Simulation summary

r2SCAN with HSE06 band edges gives a Li-for-Zn substitution in BaZnPF (P4/nmm) a trap level Et − Ev (0/-1) of 0.05 eV and a trap depth Ec − Et (0/-1) of 1.18 eV. r²SCAN predicts that Ca₄MgS₅ (Immm) has a hole Fröhlich parameter αh of 3.28, a hole polaron binding energy of 102 meV, a hole polaron effective mass of 1.8 m_0 and an averaged LO-phonon energy ELO of 30 meV. r²SCAN gives Pb₂HoAl₃O₈ (Pn3̄m) (remark: 4f levels left out) an E above hull of 43 meV atom⁻¹, a ρ_calc of 6.25 g/cc and an energy of formation including the spin-orbit interaction of -2.785 eV atom⁻¹. HSE predicts that Mg₂Zn₃S₄Se (Imm2) has a calculated largest spacing between adjacent energy levels near the Fermi level of 3.393 eV and a calculated highest occupied to lowest unoccupied eigenvalue gap of 3.393 eV. r²SCAN gives the (11-22) surface of Ca2Cu9Au (P-6m2) an electron work function of 3.79 eV. r2SCAN+D3(BJ) gives monoclinic Cu₂GeS₃ (+0.8% uniaxial strain along [001]) a ΔE vs. the undeformed cell of 0.348 meV atom⁻¹ and a uniaxial stress (tension positive) of 0.777 GPa. r²SCAN predicts that HoIrSi₃ (I4mm) has a free-carrier plasma frequency of 4.20 eV, an RMS Fermi velocity of 6.84 ×10⁵ m/s, a product of resistivity and mean free path of 20.1 ×10⁻¹⁶ Ω m², an ωp,min of 4.19 eV, a highest plasma frequency ωp in any direction of 4.20 eV and a figure of merit ρλ along the optimal transport axis of 18.5 ×10⁻¹⁶ Ω m². vdW-DF gives MnNi₆Hg (P4/mmm) a DOS near EF (about ±0.2 eV) of 1.078 states/eV per atom, a spin polarization near the Fermi level of -30.72 % and a largest local spin magnetic moment μ_spin of 3.184 Bohr magnetons. r2SCAN+rVV10 predicts that LiGaCl₄ (I4̄) has an electron effective mass m* of 0.68 m_0. r²SCAN predicts that Ba₂GeN₂ (Cmce) has a mean Bader atomic volume of barium of 26.3 Å3, a mean Bader atomic volume of germanium of 22.6 Å3 and a mean Bader atomic volume of nitrogen of 18.4 Å3. r²SCAN predicts that a Ba₃ZrRuO₇(103) slab (I4mm) (O termination above Ba and ZrO and, on the other side, O termination above RuO) has a surface energy averaged over both terminations of 1.28 J m⁻² and a tensile surface stress averaged over both faces and all in-plane directions of 0.6 N/m. r2SCAN with HSE06 band edges predicts that an As-for-S substitution in IrPS (P2₁3) (in the growth that favours it most) has a defect formation energy at the valence band maximum (q = 0) of 1.72 eV and a defect formation energy at the valence band maximum (q = -1) of 1.95 eV. r2SCAN+rVV10 predicts that Fm3̄m CaF₂(110) deposited on Pnma NaMgF₃(001) has a W_sep of 0.763 J m⁻², a shortest distance across the interface of 2.26 Å and a dipole potential step across the interface of -0.206 eV. r2SCAN+rVV10 gives C₃₀H₄₄P₂PtS₂ (P1̄) an E above hull of 147 meV atom⁻¹, an atomisation energy per atom of 4.54 eV atom⁻¹, a ρ_calc of 1.63 g/cc and an energy of formation including the spin-orbit interaction of -0.064 eV atom⁻¹. HSE06 with spin–orbit coupling gives electrons in Bi2ZnPdO6 (R3) a Seebeck coefficient S at T = 900 K and doping concentration 1e+18 cm⁻³ of -666 μV K⁻¹, a Seebeck coefficient S at T = 900 K and doping concentration 1e+19 cm⁻³ of -468 μV K⁻¹, a Seebeck coefficient S at T = 900 K and doping concentration 1e+20 cm⁻³ of -273 μV K⁻¹ and a Seebeck coefficient S at T = 900 K and doping concentration 1e+21 cm⁻³ of -105 μV K⁻¹. HSE gives monoclinic Dy₂O₃ (C2/m) a high-frequency dielectric constant of 3.89, an optical refractive index of 1.97, an optical birefringence of 0.037, a normal-incidence reflectance below the band gap of 0.107 and an αel of 8.01 Å³ per formula unit. In experiments on Dy2O3 (C2/m), the refractive index is 2.035 (B-type, at 589 nm, only one index listed). In experiments on Dy2O3 (Ia-3), the electronic permittivity is 3.42 (optical region, evaporated thin film). r2SCAN+rVV10 predicts that Cu₂CdIn₂Se₅ (Cm) has a F_vib including zero-point energy at 50 K of 24 meV atom⁻¹, a F_vib including zero-point energy at 100 K of 17 meV atom⁻¹, a F_vib including zero-point energy at 200 K of -8 meV atom⁻¹, a F_vib including zero-point energy at 298 K of -45 meV atom⁻¹, a F_vib including zero-point energy at 600 K of -201 meV atom⁻¹ and a F_vib including zero-point energy at 1000 K of -468 meV atom⁻¹. r²SCAN gives YPTe (Pnma) an electron occupation of the 5p subshell per tellurium atom of 4.5 and a centroid of the occupied Te 5p PDOS (E_VBM = 0) of -2.34 eV. r2SCAN+rVV10 predicts that P63/mmc Ta4AlC3(0001) on P63/mmc YSF(0001) has a shortest distance across the interface of 2.05 Å and a dipole potential step across the interface of 0.333 eV. r2SCAN+rVV10 gives a-Te₀.₃₉Si₀.₃₇Se₀.₂₄ (remark: a learned potential made the glass) a volumetric mass density of 3.866 g/cc, a Young's modulus of elasticity of 16.572 GPa, a mean coordination of 2.760, a mean bond length of 2.439 Å and a formation energy E_f of -0.125 eV atom⁻¹. r2SCAN+rVV10 predicts that Mg₃HgSe₄ (Pmn2₁) (at 300 K) has a 50% quantile of the κL-weighted phonon frequency distribution of 24 cm⁻¹ and a 90% quantile of the κL-weighted phonon frequency distribution of 97 cm⁻¹. r²SCAN gives Mg3Rh3Sn (R-3m) a free-carrier plasma frequency of 3.64 eV, an RMS Fermi velocity of 7.72 ×10⁵ m/s, a product of resistivity and mean free path of 29.9 ×10⁻¹⁶ Ω m², an ωp,min of 3.37 eV, a highest plasma frequency ωp in any direction of 3.77 eV and a figure of merit ρλ along the optimal transport axis of 26.8 ×10⁻¹⁶ Ω m². DFT-LDA gives Mg₃ZnO₂S₂ (C2) a volume of 15.7 Å³ per atom. r2SCAN shifted to the HSE06 gap predicts that Sr(BF₄)₂ (C2/m) has a photon energy hν at the 1 per micron onset of direct absorption of 11.22 eV, a calculated energy difference ΔE (absorption onset minus band gap) of 0.52 eV, a photon energy hν at the 10 per micron onset of direct absorption of 11.57 eV, an optical absorption coefficient for vertical transitions at a wavelength of 589 nm of 0.00 per μm and an ideal solar cell efficiency for a 0.5 μm thick absorber with direct absorption only of 0.0 %. r2SCAN+SOC predicts that the (001) surface of rock-salt ThC (Fm-3m) (13.2 Å film) has an electron work function of 2.73 eV. HSE gives a Si-for-N substitution in Ca(SCN)₂ (C2/c) a trap level Et − Ev (+3/+2) of 0.77 eV, a trap depth Ec − Et (+3/+2) of 3.83 eV, a trap level Et − Ev (+2/+1) of 1.15 eV, a trap depth Ec − Et (+2/+1) of 3.45 eV, a trap level Et − Ev (+1/0) of 1.87 eV and a trap depth Ec − Et (+1/0) of 2.73 eV. PBEsol+D4 predicts that Hg₃Ga₃Te₂SeI₃ (P31m) (remark: doubtful) has a low-frequency dielectric constant of 14.6. r²SCAN gives the 2p core orbital of titanium in Ba₄ZrTi₃O₁₂ (I4mm) (reference: titanium, in space group 194) a VBM-referenced binding energy (BE) of 455.49 eV, a core-level binding energy shift of 1.69 eV, a core-level binding energy shift due to initial-state effects of -0.05 eV and a core-hole screening contribution to the binding energy shift of 1.74 eV. r2SCAN+U predicts that Ca₈Cr₃RhV₄O₂₄ (P1̄) has a frequency of the lowest-lying optical mode of 95 cm⁻¹. r²SCAN gives Cu₂NiSi (I4̄m2) (remark: metallic, and in good metals electrons carry most of the heat) a bulk modulus divided by modulus of rigidity of 3.64, a longitudinal wave speed cL of 5.73 km s⁻¹, a transverse acoustic velocity of 2.57 km s⁻¹, a mean sound speed of 2.90 km s⁻¹, a Debye characteristic temperature of 387 K and a lower limit of lattice thermal conductivity of 1.2 W m⁻¹ K⁻¹. r2SCAN+rVV10 predicts that Cmcm InBr(010) on P42/mnm TiO2(100) has a W_sep of 0.30 J m⁻², a shortest distance across the interface of 2.86 Å and a dipole potential step across the interface of -0.80 eV. r2SCAN+rVV10 predicts that Sr₃GaP₃ (Cmce) (at 600 K) has a lattice thermal conductivity κL in the a direction of 1.3 W m⁻¹ K⁻¹, a b-direction phonon thermal conductivity kph of 1.3 W m⁻¹ K⁻¹ and a c-axis lattice thermal conductivity of 1.5 W m⁻¹ K⁻¹.